Computed values

formula	space group	case	method	result
ScMg₃Au₁₂	P4/mmm	-	DFT (r2SCAN)	Fermi-level density of states g(E_F) in the presence of SOC 0.36 per eV per atom
Rh3VS4	P-43m	at 300 K	DFT (r2SCAN)	ω at 50% κ_ph accumulation (100 nm grains) 47 cm-1; ω at 90% κ_ph accumulation (100 nm grains) 147 cm-1
δ-Pd₂Al₃(101̄0) surface	-	outermost layer half a layer of Al, subsurface PdAl	DFT (r2SCAN)	work function Φ 4.2 eV
Ti₃Cu₄	I4/mmm	(001) in-plane biaxial strain of +1%	DFT-PBEsol	minimum optical phonon frequency ω_min at the Γ point (imaginary modes negative) 114.3 cm-1
ordered Mg₀.₅Cd₀.₂₅Zn₀.₂₅Se	R3m	-	MACE-MPA-0 (machine-learned potential)	elastic modulus C44 31.17 GPa; ν_VRH 0.291; polycrystalline longitudinal sound velocity 4.415 km/s; speed of sound (shear waves, polycrystal) 2.396 km/s; Θ_D (elastic) 287.7 K
BaPdZnIn	R3m	-	DFT (r2SCAN)	interband imaginary permittivity ε″ at 3 eV 4.2; interband imaginary permittivity ε″ at 5 eV 4.8
LiCuCrF₆	C2/c	-	r²SCAN+U	cell volume per atom 11 Å3/atom
Ag4HfTe4	I-42m	-	r²SCAN+rVV10 and r²SCAN	frequency of the strongest IR mode 189 cm-1; absolute infrared intensity of the most intense band 174 km/mol; total infrared absorption intensity 360 km/mol; highest polar LO phonon frequency 195 cm-1